DFT results

formula; space group; system; theory; remark; result
Ba0.5Ca0.5GeO3/NaNbO3 on Ba0.5Ca0.5GeO3(001); -; -; a dielectric-dependent hybrid with spin–orbit coupling; this method failed a lab check: barrier for electrons; conduction-band offset (NaNbO3 minus Ba0.5Ca0.5GeO3) 0.964 eV
SnCr2MgSe6; R3; -; r²SCAN; -; "unsigned on-site spin magnetic moment (Cr, w/ SOC) 2.94 Bohr magnetons; total spin magnetic moment with spin-orbit coupling 6.00 μB per formula unit"
SrN2O6 (100) [Pa-3] with a MgAg (100) [Pm-3m] overlayer; -; -; r²SCAN+rVV10; -; "minimum distance across the interface d_min 1.88 Å; interfacial dipole shift -1.21 eV"
CrO3; P2_1/c; -; r²SCAN+rVV10; -; "chromium phonon band centre 414 cm⁻¹; oxygen phonon band centre 444 cm⁻¹"
AlNiCo3Ge3; R3; -; r²SCAN; -; heat of formation -0.19 eV atom⁻¹
Zn3HgS4; Cm; at a pressure of 1.5 GPa; MACE-MPA-0 (machine-learned potential); -; average volume per atom 21.4 Å³ per atom
SrAlSiH; P3m1; (11-20) surface; r²SCAN; -; E_vac − E_VBM 4.11 eV
La2PtAu3; Pmm2; -; r²SCAN; -; ρλ figure of merit along the worst transport axis 19.6 ×10⁻¹⁶ Ω m²